Calculated properties

AgAl2S4 in P-42m, +1.5% biaxial strain in the (001) plane by PET-OMat-S (machine-learned potential) => total energy per atom referenced to zero strain 2.286 meV per atom, half-trace of the in-plane stress tensor (compression negative) 1.086 GPa